{"compound": "monoclinic Ge5Se4S", "space_group": "C2/m", "method": "G₀W₀@HSE06 with spin-orbit coupling", "inversion energy by G0W0 (negative if inverted) [eV]": 0.09, "margin of the class by G0W0 [eV]": 0.09}